Simulation summary

Crystal & Space group & System & Theory & Remark & Thermopower at 600 K for a doping level of 1e+18 cm⁻³ [μV K⁻¹] & Thermopower at 600 K for a doping level of 1e+19 cm⁻³ [μV K⁻¹] & Thermopower at 600 K for a doping level of 1e+20 cm⁻³ [μV K⁻¹] & Thermopower at 600 K for a doping level of 1e+21 cm⁻³ [μV K⁻¹] \\
\hline
ZnSr$_{2}$AsN & P2$_{1}$/m & electron carriers & r2SCAN + spin-orbit coupling & The undoped crystal's own electrons and holes change the coefficient by 10 μV/K or more up to 10¹⁸ per cm³ at 900 K, and the second set's often at heavier doping and lower temperature too. Those values hang on the gap, and on giving electrons and holes the same relaxation time. r2SCAN usually makes a gap too narrow & -676 & -478 & -282 & -106 \\